Computed values

When Nb2TiCN2 (space group Amm2) is calculated with PET-OMat-S (machine-learned potential), the unit cell volume is 130.8 Å³, the number of formula units Z is 2 and the volume per atom is 10.90 Å³.
When Mn3Al3SiGe2 (space group Amm2) is calculated with DFT (PBEsol), the unit cell volume (36 atoms) is 448.6 Å³.
We ran r2SCAN+SOC on Mg2PtSi2 (space group P4/mbm) and found that its cell volume (Z = 2) is 167.3 Å³.
We ran DFT (PBEsol) on tetragonal TiBaO3 and found that its unit cell volume (Z = 1) is 63.85 Å³.
When La3Ir2 (space group R-3) is calculated with DFT (PBEsol), the volume of the unit cell (hexagonal axes) is 1148 Å³, the number of formula units Z is 9 and the volume per atom is 25.52 Å³.
When Cd5ZnHg6Se4Te8 (space group Fmm2) is calculated with PET-OMAD-S+D3(BJ) (machine-learned potential), the volume of the unit cell is 2937 Å³, the number of formula units Z is 4 and the volume per atom is 30.59 Å³.
When Co7Ru (space group Cmm2) is calculated with DFT (PBE), the unit-cell volume (16 atoms) is 179.9 Å³.
When VNbO5 (space group Cc) is calculated with DFT (PBE), the conventional cell volume is 326.6 Å³, the number of formula units Z is 4 and the volume per atom is 11.66 Å³.
When Sc2Ge3 (space group Immm) is calculated with DFT (PBEsol), the cell volume (Z = 2) is 184.1 Å³ and the volume per atom is 18.41 Å³.
We ran HISS on Ru4Sr2Si2AsP (space group Amm2) and found that its cell volume is 361.1 Å³ and its number of atoms in the cell is 20.
We ran r2SCAN+rVV10 on SiS2F12 (space group P-3) and found that its volume of the unit cell is 202.8 Å³ and its number of formula units Z is 1.
We ran WC on Mg3CdS4 (space group P3m1) and found that its unit cell volume is 184.7 Å³, its number of atoms in the cell is 8 and its volume per atom is 23.09 Å³.
We ran PET-OMAD-S (machine-learned potential) on WZrSi2 (space group Pmmm) and found that its unit cell volume (4 atoms) is 63.06 Å³.
When Cd (space group Fm-3m) is calculated with DFT (PBE), the cell volume is 91.87 Å³ and the number of atoms in the cell is 4.
We ran DFT (r2SCAN) on HoNiB4 (space group Pbam) and found that its unit cell volume (Z = 4) is 227.8 Å³ and its volume per atom is 9.490 Å³.
When Fe2La2P2N (space group C2/m) is calculated with DFT (PBEsol), the volume of the unit cell (Z = 2) is 224.7 Å³.
We ran sX-LDA on ZnCdSe2 (space group Cm) and found that its cell volume V (16 atoms) is 402.6 Å³.
When Mo5Os3Na3O24 (space group R3) is calculated with r2SCAN+U, the unit cell volume (hexagonal axes) is 1294 Å³, the number of formula units Z is 3 and the volume per atom is 12.32 Å³.
We ran PET-MAD-S 1.6 (machine-learned potential) on ZnZr2C (space group R-3m) and found that its volume of the unit cell (hexagonal axes, 12 atoms) is 203.0 Å³.
When Fe2ThSi2 (space group I4/mmm) is calculated with DFT (PBE), the unit cell volume (10 atoms) is 157.1 Å³.
We ran hybrid DFT (HSE06) on stannite Cu2ZnSiTe4 (space group I-42m) and found that its cell volume is 428.3 Å³ and its number of atoms in the cell is 16.
We ran DFT (r2SCAN) on V3Te2 (space group I4/mmm) and found that its unit cell volume is 209.7 Å³ and its number of formula units Z is 2.
We ran DFT (r2SCAN) on AlMg15Te16 (space group C2/m) and found that its conventional cell volume (128 atoms) is 4351 Å³.
We ran WC on Ba (space group Fm-3m) and found that its conventional cell volume is 200.5 Å³ and its number of atoms in the cell is 4.
When Li5Fe3O8 (space group Cmc21) is calculated with r2SCAN+U, the cell volume is 559.4 Å³ and the number of formula units Z is 4.
We ran DFT (r2SCAN) on W3V2Hf2 (space group R-3m) and found that its cell volume (hexagonal axes) is 345.7 Å³ and its number of atoms in the cell is 21.
We ran DFT (r2SCAN) on BaSbO3 (space group R-3) and found that its unit cell volume (hexagonal axes, 30 atoms) is 457.8 Å³.
We ran DFT (r2SCAN) on VLiTe2 (space group P6_3/mmc) and found that its unit cell volume is 173.4 Å³ and its number of atoms in the cell is 8.
We ran DFT (LDA) on Ga2Al2N3As (space group P3m1) and found that its unit-cell volume (Z = 1) is 104.5 Å³.
When MgTe (space group P-3m1) is calculated with r2SCAN+rVV10, the unit cell volume is 245.8 Å³ and the number of atoms in the cell is 8.
We ran DFT (PBEsol) on InNi2Sc2 (space group P4/mbm) and found that its unit cell volume (10 atoms) is 165.0 Å³ and its volume per atom is 16.50 Å³.
When InGeO (space group P2_1/m) is calculated with DFT (r2SCAN), the conventional cell volume is 724.3 Å³ and the number of atoms in the cell is 36.